DFT results

* monoclinic C6H2ClN3O6 (P21/c): r²SCAN+rVV10 average QTAIM charge of C 0.21 e, average QTAIM charge of H 0.19 e, average QTAIM charge of O -0.46 e, average QTAIM charge of N 0.41 e, average QTAIM charge of Cl -0.11 e
* tetragonal Ra2ZnGe2O7 (P-421m): r²SCAN average QTAIM charge of Ra 1.68 e, average QTAIM charge of Zn 1.34 e, average QTAIM charge of Ge 2.40 e, average QTAIM charge of O -1.36 e